First-principles data

Q: What does r²SCAN+rVV10 give for Pb7NaCs3O16 (space group Cmcm, No. 63)?
A: The magnetic moment is 0.00 μB/formula unit.